GGA-PBEsol run on Sc2PdAg [P4/mmm] finished: minimum optical phonon frequency ω_min at the Γ point (imaginary modes negative) = 88.93 cm⁻¹
r2SCAN meta-GGA run on SrScIn4O8 [R3m] finished: electric field gradient Vzz at Sr = 2.01 ×10²¹ V/m², electric field gradient asymmetry η at the strontium nucleus = 0.00, modulus of the strontium nuclear quadrupole coupling e²Qq/h = 14.8 MHz, highest nuclear quadrupole resonance frequency of strontium = 2.47 MHz, electric field gradient Vzz at Sc = -2.75 ×10²¹ V/m², electric field gradient asymmetry η at the scandium nucleus = 0.00
r2SCAN meta-GGA run on Y2InNpO8 [Cmmm] finished: convex hull distance ΔE_hull = 93 meV/atom, atomisation energy per atom = 6.10 eV atom⁻¹, crystallographic density Dx = 6.36 g/cc, E_form (SOC) = -2.992 eV atom⁻¹
r2SCAN+rVV10 run on tetragonal CoSn2(110)/cubic Cu(111), fit 2 finished: ideal work of separation (W_sep) = 2.03 J/m², minimum distance across the interface d_min = 2.50 Å, work function of CoSn2 minus that of Cu = -0.396 eV
r2SCAN, against HSE06's band edges run on Zn2SiO4-II, substitutional Rh on the Si site finished: donor CTL below the CB minimum = 2.73 eV, acceptor level above the VBM = 3.32 eV, depth ΔE of the deepest defect level from the closer of Ec and Ev = 2.01 eV
PBE0 run on InGaZnO4 [P2/m], Zn on Ga's site next to a vacancy of Ga, an ordered alloy (remark: Zn_Ga–v_Ga(-4) may not be converged; v_Ga can rearrange into a lower defect) finished: pairing energy (Zn_Ga^- + V_Ga^3- -> (Zn_Ga–V_Ga)^4-, positive if bound) = -1.21 eV
DFT-LDA run on theta-CuAl2 finished: magnetic moment = 0.00 μ_B/atom
r2SCAN meta-GGA run on antifluorite Rb2Se finished: crystallographic density Dx = 3.18 g/cc, E_hull (compound itself excluded from the hull) = -180 meV/atom, atomisation energy per atom = 2.60 eV atom⁻¹ [lab value: density 3.22 g/cm³, cohesive energy 2.78 eV per atom (heats of formation)]
r2SCAN+U run on CuNi(SO4)2 [P21/c] finished: atomic volume = 11.3 Å^3/atom
r2SCAN meta-GGA run on L21 GdAg2In, +4.5% shear deformation between [110] and [001] finished: electronic DOS in a window of about ±0.2 eV centered on the Fermi energy = 0.341 states/eV per atom, average Fermi velocity = 7.152 10⁵ m/s, spin polarisation near the Fermi level = -17.71 %, maximum spin magnetic moment on a single atom = 7.140 μB, total energy per atom referenced to zero strain = 5.669 meV/atom, shearing stress (τ) = 1.865 GPa
r2SCAN meta-GGA run on NaPr2OsO6 [P21/c], 300 K finished: lattice thermal conductivity (κl) along [100] = 3.8 W/m·K, b-direction phonon thermal conductivity kph = 3.9 W/m·K, c-axis lattice thermal conductivity = 3.3 W/m·K
PBEsol+SOC run on UOSe [P4/nmm] (remark: doubtful) finished: electronic DOS in a window of about ±0.2 eV centered on the Fermi energy = 1.650 states/eV per atom
r2SCAN meta-GGA run on Ca3Ag3In8 [Immm] finished: CIELAB lightness = 84, CIELAB a* (+ red, − green) = 1, b* coordinate in CIELAB colour space = -2, C* = 2
r2SCAN meta-GGA run on Mo2CoNiPt3 [C2/m], NM calculation finished: formation enthalpy = -0.16 eV atom⁻¹
r2SCAN+U run on CoAlPaO6 [P312] finished: electron density-of-states effective mass = 14 m_0, Nc at 300 K = 1.3e+21 per cm³, separation between the lowest conduction band and the next one of the same spin = 0.15 eV, effective hole mass = 4.0 m_0, hole DOS mass mdh = 6.0 m_0, NV (300 K) = 3.7e+20 per cm³
N12 run on TiW2Al5 [P4/mmm], neutral Al-on-Ti antisite, 32-atom cell finished: electronic DOS in a window of about ±0.4 eV centered on the Fermi energy = 0.593 states/eV per atom